Computed values

Calculations on Mg2Co2Si (space group #127) with DFT-r2SCAN yield a resistivity–mean free path product along the worst axis of 46.1 ×10⁻¹⁶ Ω m². With r2SCAN+rVV10, we obtain for FrRbS2 (space group #44) an electron effective mass of 0.62 mₑ.